r²SCAN gives RbOH in Pbcm a mass per unit volume of 3.42 g cm⁻³, a ΔE vs. competing phases of 20 meV per atom and a cohesive energy (E_coh) of 3.36 eV per atom. Experimentally, RbOH (P21/m) has a density of 3.203 g/cm³ (284 K).